DFT results

Compound  Space group  Case  Functional  Result  experimental value
GeO₂  C2/m  -  r2SCAN  shear modulus 42 GPa; Young's modulus 112 GPa  GeO2 (amorphous, glass): Young's modulus = 43.3 GPa; GeO2 (rutile structure, P42/mnm): shear modulus = 150.8 GPa (298 K, isotropic average)
SrPdZn₂  R-3m  -  r2SCAN  nearest neighbours (Pd–Zn) 2.57 Å; nearest neighbours (Sr–Zn) 3.16 Å  -
Sc₂Cu₂Zn  P4/mbm  (100) face, 7.0 Å slab  mBEEF  work function 3.5 eV  -
BaCrHfO₆  P2₁/m  -  r2SCAN  net magnetic moment 0.0 μB/atom  -